Calculated properties

When tetragonal ordered In₀.₂₅Ga₀.₇₅Sb (I4̄2m) is calculated with Meep, on r²SCAN with the gap of HSE06, the 365 nm extinction ratio as a wire-grid polarizer is 37.7 dB and the pass-axis transmittance of the wire grid at 365 nm is 60 %.